Simulation summary

When NiSi2P3 [Imm2] is calculated with a learned potential, quasi-harmonic to first order, at constant pressure, on a structure that the potential relaxed and DFT didn't, the heat capacity at constant pressure at 300 K by a learned potential is 121.2 J/(mol K).
We ran PET-OMat, quasi-harmonic to first order, at constant pressure (on a structure that the potential relaxed and DFT didn't) on AcB2C2 [P4/mbm] and found that its heat capacity at constant pressure at 300 K by a learned potential is 74.5 J/(mol K).
When Na2PdC2 [P-3m1] is calculated with a learned potential, quasi-harmonic to first order, at constant pressure, on a structure that the potential relaxed and DFT didn't, the heat capacity at constant pressure at 300 K by a learned potential is 105.5 J/(mol K).
When LiNi2FeO4 [I4/mmm] is calculated with a learned potential, quasi-harmonic to first order, at constant pressure, on a structure that the potential relaxed and DFT didn't, the heat capacity at constant pressure at 300 K by a learned potential is 159.2 J/(mol K).
We ran a learned potential, quasi-harmonic to first order, at constant pressure, on a structure that the potential relaxed and DFT didn't on MoNiP2 [P63/mmc] and found that its heat capacity at constant pressure at 300 K by a learned potential is 86.4 J/(mol K).
When Li2MnZr2I12 [P-31m] is calculated with a learned potential, quasi-harmonic to first order, at constant pressure, on a structure that the potential relaxed and DFT didn't, the heat capacity at constant pressure at 300 K by a learned potential is 430 J/(mol K).
We ran a learned potential, quasi-harmonic to first order, at constant pressure, on a structure that the potential relaxed and DFT didn't on Rh3In3Ge4 [Im-3m] and found that its heat capacity at constant pressure at 300 K by a learned potential is 242 J/(mol K).
We ran a learned potential, quasi-harmonic to first order, at constant pressure, on a structure that the potential relaxed and DFT didn't on MgZnMo3N5 [P3m1] and found that its heat capacity at constant pressure at 300 K by a learned potential is 182 J/(mol K).
We ran a learned potential, quasi-harmonic to first order, at constant pressure, on a structure that the potential relaxed and DFT didn't on Hf14Sn [R-3] and found that its heat capacity at constant pressure at 300 K by a learned potential is 369 J/(mol K).
We ran a learned potential, quasi-harmonic to first order, at constant pressure, on a structure that the potential relaxed and DFT didn't on Pt2AlTaO8 [Imm2] and found that its heat capacity at constant pressure at 300 K by a learned potential is 209 J/(mol K).
We ran PET-OMAD, quasi-harmonic to first order, at constant pressure (on a structure that the potential relaxed and DFT didn't) on HfTi2W5 [I4/mmm] and found that its heat capacity at constant pressure at 300 K by a learned potential is 192.0 J/(mol K).
We ran a learned potential, quasi-harmonic to first order, at constant pressure, on a structure that the potential relaxed and DFT didn't on Cu2P [Fm-3m] and found that its heat capacity at constant pressure at 300 K by a learned potential is 71.4 J/(mol K).
When Zr2SnB2 [P-6m2] is calculated with a learned potential, quasi-harmonic to first order, at constant pressure, on a structure that the potential relaxed and DFT didn't, the heat capacity at constant pressure at 300 K by a learned potential is 98.5 J/(mol K).
We ran a learned potential, quasi-harmonic to first order, at constant pressure, on a structure that the potential relaxed and DFT didn't on TiNiGe [Pnma] and found that its heat capacity at constant pressure at 300 K by a learned potential is 69.3 J/(mol K).
When Nb2OsPtSn2 [P-4m2] is calculated with PET-OMAD, quasi-harmonic to first order, at constant pressure (on a structure that the potential relaxed and DFT didn't), the heat capacity at constant pressure at 300 K by a learned potential is 143.4 J/(mol K).
When Na2AgP [Cmcm] is calculated with PET-OMAD, quasi-harmonic to first order, at constant pressure (on a structure that the potential relaxed and DFT didn't), the heat capacity at constant pressure at 300 K by a learned potential is 97.2 J/(mol K).
We ran a learned potential, quasi-harmonic to first order, at constant pressure, on a structure that the potential relaxed and DFT didn't on DyMg5CuAg3 [R3m] and found that its heat capacity at constant pressure at 300 K by a learned potential is 246 J/(mol K).
We ran a learned potential, quasi-harmonic to first order, at constant pressure, on a structure that the potential relaxed and DFT didn't on Be(CN)2 [P-43m] and found that its heat capacity at constant pressure at 300 K by a learned potential is 79.5 J/(mol K).
We ran a learned potential, quasi-harmonic to first order, at constant pressure, on a structure that the potential relaxed and DFT didn't on Tb2RhSi3 [Fmmm] and found that its heat capacity at constant pressure at 300 K by a learned potential is 136.2 J/(mol K).
We ran a learned potential, quasi-harmonic to first order, at constant pressure, on a structure that the potential relaxed and DFT didn't on BiPd2O4 [I41/a] and found that its heat capacity at constant pressure at 300 K by a learned potential is 140.7 J/(mol K).
When Mn3O5 [P-1] is calculated with PET-OMat, quasi-harmonic to first order, at constant pressure, on a structure that the potential relaxed and DFT didn't, the heat capacity at constant pressure at 300 K by a learned potential is 151.2 J/(mol K).
When Zr2PN [P63/mmc] is calculated with PET-OMAD, quasi-harmonic to first order, at constant pressure (on a structure that the potential relaxed and DFT didn't), the heat capacity at constant pressure at 300 K by a learned potential is 85.6 J/(mol K).
We ran a learned potential, quasi-harmonic to first order, at constant pressure, on a structure that the potential relaxed and DFT didn't on MgPd6SnB [F-43m] and found that its heat capacity at constant pressure at 300 K by a learned potential is 209.7 J/(mol K).
We ran PET-OMAD, quasi-harmonic to first order, at constant pressure (on a structure that the potential relaxed and DFT didn't) on TcSiP [C2/m] and found that its heat capacity at constant pressure at 300 K by a learned potential is 63.6 J/(mol K).
When HfTi4Ta [P6/mmm] is calculated with PET-OMAD, quasi-harmonic to first order, at constant pressure (on a structure that the potential relaxed and DFT didn't), the heat capacity at constant pressure at 300 K by a learned potential is 143.4 J/(mol K).
We ran a learned potential, quasi-harmonic to first order, at constant pressure, on a structure that the potential relaxed and DFT didn't on Li3PdAg2 [P-3m1] and found that its heat capacity at constant pressure at 300 K by a learned potential is 139.8 J/(mol K).
When NiIn [Pm-3m] is calculated with a learned potential, quasi-harmonic to first order, at constant pressure, on a structure that the potential relaxed and DFT didn't, the heat capacity at constant pressure at 300 K by a learned potential is 49.8 J/(mol K).
When LiCu4P2 [P42/mnm] is calculated with a learned potential, quasi-harmonic to first order, at constant pressure, on a structure that the potential relaxed and DFT didn't, the heat capacity at constant pressure at 300 K by a learned potential is 164.5 J/(mol K).
When Y2Os3Al7Si2 [Cmcm] is calculated with a learned potential, quasi-harmonic to first order, at constant pressure, on a structure that the potential relaxed and DFT didn't, the heat capacity at constant pressure at 300 K by a learned potential is 314 J/(mol K).
When β1-NiZn [P4/mmm] is calculated with PET-OMAD, quasi-harmonic to first order, at constant pressure (on a structure that the potential relaxed and DFT didn't), the heat capacity at constant pressure at 300 K by a learned potential is 47.8 J/(mol K).
We ran a learned potential, quasi-harmonic to first order, at constant pressure, on a structure that the potential relaxed and DFT didn't on LuPdBC [P4/nmm] and found that its heat capacity at constant pressure at 300 K by a learned potential is 80.8 J/(mol K).
We ran a learned potential, quasi-harmonic to first order, at constant pressure, on a structure that the potential relaxed and DFT didn't on Zr5Ge3B [P63/mcm] and found that its heat capacity at constant pressure at 300 K by a learned potential is 205.2 J/(mol K).